DFT results

| crystal | symmetry | case | functional | result |
|---|---|---|---|---|
| PbZrO3 | P21/c | (110) surface, 8.7 Å film | HSE06 | surface ionization energy 5.54 eV |
| C34H24Cl2O6 | P-1 | - | r2SCAN + spin-orbit coupling | r2SCAN gap with the coupling 2.60 eV |
| La4Al2O9 (lanthanum aluminum oxide) | P21/c | La self-interstitial (La_i) | HSE06 | transition level above valence band (0/-1) 5.48 eV; transition level below conduction band (0/-1) 0.23 eV |
| Ti2Fe2Co2SnGe | P4mm | double counting: fixed, bands: pbesol, kelvin: 600 | PBEsol+DMFT at 600 K with a fixed double counting | magnetic ions' share of the states at the poorer edge of the gap by DMFT, taken as 0 if there is no gap or a wide band sets it 0.00 % |